DFT results

The (11-20) surface of TiCo2P2 (P-3m1) (3.6 Å film) was studied in PBEsol+SOC (remark: doubtful: the result may owe much to the strain of another method's geometry), where its net magnetic moment equals 0.5 μB per atom.

the Bi1 Ru1 Sb1(010) surface (P2₁/c) (13.6 Å film) was studied in DFT-r2SCAN, where its surface ionization energy equals 4.6 eV.

(Al₂O₃)₀.₄₁₉(SiO₂)₀.₅₂₉(P₂O₅)₀.₀₅₁ glass was studied in r²SCAN+rVV10 (remark: a learned potential made the glass), where its Cahill-Pohl minimum thermal conductivity at 300 K equals 1.2 W/(m K), its Cahill-Pohl minimum thermal conductivity at high temperature equals 1.4 W/(m K), its longitudinal speed of sound equals 6.49 km/s and its transverse speed of sound equals 3.76 km/s.

Within r²SCAN+rVV10, Eu2Br5 (P21/m) is found to have a nearest neighbours (Eu–Br) of 2.91 Å.